First-principles data

monoclinic lead tin bromide PbSnBr₄ (C2/m, monoclinic) by r2SCAN shifted to the HSE06 gap+SOC => index of refraction for 589 nm light polarized perpendicular to the bc-plane 2.38, b-axis refractive index at 589 nm 2.49, refractive index along the c axis at 589 nm 2.50
RbK4CuO2Se (P4/mmm) by r2SCAN+rVV10 shifted to the HSE06 gap => ordinary refractive index at 589 nm 1.80, refractive index along the c axis at 589 nm 1.84
C4H18N2O9P2Zn (P-1) by r2SCAN+rVV10 shifted to the HSE06 gap => index of refraction at 46° to the a-axis for a wavelength of 589 nm 1.54, refractive index (589 nm, 43° from c) 1.56, n(589 nm) at 34° from the b axis 1.56
monoclinic RbCrP₂Se₅S₂ (C2, monoclinic) by r2SCAN+rVV10 shifted to the HSE06 gap => refractive index at 589 nm normal to the ab plane 2.44, b-axis refractive index at 589 nm 2.77, real part of the refractive index for E ∥ a at 589 nm 2.77